Calculations on monoclinic HfO5SnZr [P21/c, #14] with r²SCAN+rVV10 yield a computed least direct gap of 2.50 eV.
In the lab, CaO3Ti (orthorhombic perovskite, Pnma) shows a smallest direct gap of 3.5 eV (Gamma-Gamma, approximate). With GW (G0W0 from r²SCAN), we obtain for cubic CaO3Ti a computed least direct gap of 4.25 eV, a quasiparticle weight at valence top of 0.74 and a quasiparticle weight at conduction bottom of 0.76.
Calculations on monoclinic C10H16ClNO4 [P21/m, #11] with HSE06 yield a computed least direct gap of 5.29 eV and a computed band gap with spin-orbit coupling of 5.20 eV.
Calculations on Rb3VO3Se [P21/m] with HSE06 yield a computed least direct gap of 4.01 eV and a computed band gap with spin-orbit coupling of 3.96 eV.